r2SCAN gives the Ni-Ir compound Ni₃Ir (space group C2/m, monoclinic) an ε″ (interband, 0.5 eV) of 118, an ε″ (interband, 0.75 eV) of 93, an ε″ (interband, 1 eV) of 66, an ε″ (interband, 1.25 eV) of 50, an ε″ (interband, 1.5 eV) of 40 and an ε″ (interband, 2 eV) of 27.

r2SCAN gives La₂CoAl₄Ge₂ (lanthanum cobalt aluminum germanide) (space group I4/mmm, tetragonal) an ε″ (interband, 3 eV) of 19 and an ε″ (interband, 5 eV) of 10.

r2SCAN gives Mo5B3 (space group I4/mcm) an ε″ (interband, 3 eV) of 18 and an ε″ (interband, 5 eV) of 16.

r2SCAN predicts that YNi2Sn2 (space group P4/nmm) has an ε″ (interband, 0.5 eV) of 49, an ε″ (interband, 0.75 eV) of 31, an ε″ (interband, 1 eV) of 20, an ε″ (interband, 1.25 eV) of 17, an ε″ (interband, 1.5 eV) of 15 and an ε″ (interband, 2 eV) of 11.